Simulation summary

Calculations on Mg6RhAg3 (P21/m) with DFT (r2SCAN) yield a principal EFG component Vzz at the Rh site of -1.06 ×10²¹ V/m² and a quadrupole asymmetry parameter for rhodium of 0.45.
With DFT (r2SCAN), we obtain for Mn3Ni3Sn2 intermetallic (R3m) an elastic stiffness constant C11 of 210 GPa, an elastic stiffness constant C12 of 110 GPa, an elastic stiffness constant C13 of 63.6 GPa, an elastic stiffness constant C33 of 249 GPa, an elastic stiffness constant C44 of 35.2 GPa and an elastic stiffness constant C14 of -30.3 GPa.
With DFT (r2SCAN), we obtain for Y5NiGa2 intermetallic (Pbam) a volume of 24.9 A^3/atom.
Calculations on CrZn3 intermetallic (I4/mmm) (ferromagnetically ordered) with DFT (PBEsol) yield a volume of 13.4 A^3/atom.